First-principles data

AuCHf$_{2}$ [R3m] by HSE12s -> near-Fermi-level density of states (DOS, window half-width ≈ 0.2 eV) 0.834 states/eV per atom, mean Fermi velocity ⟨v$_{F}$⟩ 2.991 10⁵ m/s
1T-vanadium disulfide by optB86b-vdW -> near-Fermi-level density of states (DOS, window half-width ≈ 0.2 eV) 0.620 states/eV per atom, mean Fermi velocity ⟨v$_{F}$⟩ 2.905 10⁵ m/s, spin polarization near the Fermi level 6.28 %, largest single-site spin moment (m$_{max}$) 0.555 Bohr magnetons
ordered GaP$_{0.5}$Sb$_{0.5}$ [C2/m] by DFT (PBEsol) -> near-Fermi-level density of states (DOS, window half-width ≈ 0.2 eV) 0.424 states/eV per atom, mean Fermi velocity ⟨v$_{F}$⟩ 9.122 10⁵ m/s
Lu3ScHfN4 [Cm], +3% shear strain between [010] and [100] by DFT (PBEsol) -> near-Fermi-level density of states (DOS, window half-width ≈ 0.2 eV) 0.294 states/eV per atom, energy relative to the unstrained structure 4.136 meV atom⁻¹, σ$_{shear}$ 3.225 GPa
AlNb$_{2}$Ti [P4$_{2}$/mmc] by HISS -> near-Fermi-level density of states (DOS, window half-width ≈ 0.2 eV) 0.854 states/eV per atom
Al$_{3}$NiW$_{2}$ [R$\bar{3}$m], -1.5% strain applied along the [0001] axis by r2SCAN meta-GGA -> near-Fermi-level density of states (DOS, window half-width ≈ 0.2 eV) 0.384 states/eV per atom, energy relative to the unstrained structure 4.295 meV atom⁻¹, σ$_{uniaxial}$ (tensile > 0) -6.781 GPa
SnTmZn [P6$_{3}$/mmc], constrained to the TmZnAl lattice by r2SCAN meta-GGA (remark: doubtful: the run may have ended in a false, metastable or unconverged electronic or spin state) -> near-Fermi-level density of states (DOS, window half-width ≈ 0.2 eV) 2.678 states/eV per atom, spin polarization near the Fermi level -85.92 %, largest single-site spin moment (m$_{max}$) 1.543 Bohr magnetons
Ir$_{3}$Ni$_{3}$W$_{2}$ [P$\bar{6}$m2] by r2SCAN meta-GGA -> near-Fermi-level density of states (DOS, window half-width ≈ 0.2 eV) 0.737 states/eV per atom